{"compound": "BaPtSb2", "space_group": "P2/m, #10", "method": "HISS+SOC", "DOS within ~0.2 eV of EF [states/eV per atom]": 0.107}
{"compound": "TaOCl3", "space_group": "P6_3/m, #176", "method": "hybrid DFT (HSE06)", "computed Eg [eV]": 4.4}
{"compound": "Ti3In3Al2(10-10) surface", "space_group": "P-62m, #189", "system": "12.8 Å film", "method": "PET-OMat-S (machine-learned potential)", "surface energy γ [J m-2]": 1.2}
{"compound": "Cs2ZnTiO4", "space_group": "P2_1, #4", "method": "DFT (r2SCAN)", "modulus of rigidity (G) [GPa]": 22, "Young's modulus [GPa]": 56}
{"compound": "amorphous germanium-arsenic-selenium (35 at.% Ge, 28 at.% As and 37 at.% Se)", "method": "r²SCAN+rVV10", "remark": "a learned potential made the glass; its conductivities tend to be high", "glass-limit thermal conductivity at 300 K from Cahill's formula [W/(m K)]": 0.36, "Cahill-Pohl minimum thermal conductivity at high temperature [W/(m K)]": 0.37, "longitudinal elastic wave speed [km s⁻¹]": 2.80, "shear wave speed [km s⁻¹]": 1.55}
{"compound": "Bi3S4", "space_group": "C2/m, #12", "method": "r²SCAN+rVV10", "mean Bader basin volume V_Bader of Bi [Å^3]": 24.0, "mean Bader basin volume V_Bader of S [Å^3]": 30.3}
{"compound": "Hg5Se2Te3", "space_group": "I-4m2", "system": "on the lattice of Cd5Se2Te3", "method": "DFT (r2SCAN)", "mean nearest-neighbour distance [Å]": 2.744, "average nearest-neighbor distance at the 4-coordinate Hg site [Å]": 2.768}
{"compound": "Sr2HoSbO6", "space_group": "P21/c", "method": "DFT (r2SCAN)", "average volume per atom [Å³ per atom]": 14}
{"compound": "Sr5In5Si", "space_group": "P-6m2, #187", "method": "DFT (r2SCAN)", "In 5s orbital occupancy per atom": 1.2, "centre of gravity of the occupied In 5s states with respect to the Fermi energy [eV]": -5.42, "In 5p orbital occupancy per atom": 2.6, "centre of gravity of the occupied In 5p states with respect to the Fermi energy [eV]": -2.32, "Si 3p orbital occupancy per atom": 4.0, "centre of gravity of the occupied Si 3p states with respect to the Fermi energy [eV]": -1.07}
{"compound": "MgAg5Au6", "space_group": "Cmmm, #65", "method": "DFT (r2SCAN)", "ΔHf [eV/atom]": -0.2}
{"compound": "thiospinel CuNi2S4", "method": "DFT (r2SCAN)", "average volume per atom [Å³ per atom]": 16}
{"compound": "Pd4S", "space_group": "P-42_1c, #114", "system": "-1% uniaxial strain along [110]", "method": "DFT (PBEsol)", "lowest ω_opt(Γ) (< 0 if imaginary) [1/cm]": 59.86}
{"compound": "MnSiO3", "space_group": "P2_1/c, #14", "method": "r²SCAN+U", "root-mean-square displacement of manganese atoms along a at 298 K [Å]": 0.088, "rms displacement of Mn along the b axis at 298 K [Å]": 0.091, "rms displacement of Mn along c at 298 K [Å]": 0.082, "root-mean-square displacement of silicon atoms along a at 298 K [Å]": 0.066, "rms displacement of Si along the b axis at 298 K [Å]": 0.077, "rms displacement of Si along c at 298 K [Å]": 0.066}
{"compound": "Nb2Co2GaSb", "space_group": "I-42d, #122", "system": "at 300 K", "method": "DFT (r2SCAN)", "cubic force at classical thermal amplitudes (% of harmonic)": 11, "percentage contribution of four-phonon processes to the scattering of heat-carrying phonons": 3, "percentage contribution of tunneling to thermal conductivity": 2}
{"compound": "Na2PbNiF8", "space_group": "Cmmm", "method": "r²SCAN+U", "size of the spin moment per nickel atom with spin-orbit interaction included [μB]": 1.71}
{"compound": "Ba2MnSe2F2", "space_group": "P-4m2", "method": "r²SCAN and HSE06", "remark": "signs depend on the cell's orientation", "piezoelectric strain constant d15 [pC/N]": 2.1, "piezoelectric strain constant d31 [pC/N]": 1.5}
{"compound": "Ba2InAlTe5", "space_group": "Cmc2_1, #36", "system": "at 300 K", "method": "r²SCAN+rVV10", "median free path ℓ of the phonons that carry heat [nm]": 8.0, "median phonon group velocity (heat-carrying modes) [km s⁻¹]": 1.4, "median τ of heat-carrying phonons [ps]": 6.2}
{"compound": "TlInAs2O7", "space_group": "P-1, #2", "method": "DFT (r2SCAN)", "electron effective mass mn* (density of states) [mₑ]": 3.1, "conduction-band effective DOS at 300 K [cm⁻³]": 1.4e+20, "energy separation to the next conduction band [eV]": 0.23, "effective mass of a hole (m*h) [mₑ]": 9.9, "mdh* [mₑ]": 10, "hole effective density of states (Nv) at 300 K [cm⁻³]": 8e+20}
{"compound": "BaSrCu2", "space_group": "P-6m2, #187", "method": "r²SCAN+rVV10", "Ba 5d partial density of states at the Fermi level per eV per Ba atom": 0.91, "Sr 4d partial density of states at the Fermi level per eV per Sr atom": 0.48, "Cu 3d partial density of states at the Fermi level per eV per Cu atom": 0.051}
{"compound": "Heusler NbCo2Al", "space_group": "Fm-3m", "method": "RPA@PBEsol", "remark": "doubtful: it includes the strain energy of another functional's geometry", "ΔHf [eV/atom]": -0.4}
{"compound": "DyPdZn", "space_group": "P-62m, #189", "method": "DFT (r2SCAN)", "Dy 5d partial density of states at the Fermi level per eV per Dy atom": 1.12, "Pd 4d partial density of states at the Fermi level per eV per Pd atom": 0.16, "Zn 3d partial density of states at the Fermi level per eV per Zn atom": 0.008}
{"compound": "Pd2RhTe2", "space_group": "Ibam, #72", "method": "hybrid DFT (HSE06)", "computed Eg [eV]": 0.0}
{"compound": "AcAuGa6", "space_group": "P4/mmm, #123", "method": "DFT (r2SCAN)", "average volume per atom [Å³ per atom]": 20}
{"compound": "Mg2ZnHgS4", "space_group": "P-42m", "method": "PET-OMat-S (machine-learned potential)", "average volume per atom [Å³ per atom]": 23}